First-principles data

formula; space group; system; method; largest effective NLO coefficient among phase-matching directions at 1064 nm [pm/V]; nonlinear optical figure of merit d²/n³ for phase matching at 1064 nm [pm²/V²]; powder SHG coefficient at 1064 nm [pm/V]; maximum SHG coefficient d for parallel pump and harmonic polarizations at 1064 nm [pm/V]
Rb2KTaOS3; Cm; wavelength: 1064; at 1064 nm, LDA carried to HSE06's gap by Miller's rule; 7.42; 8.297; 5.88; 8.99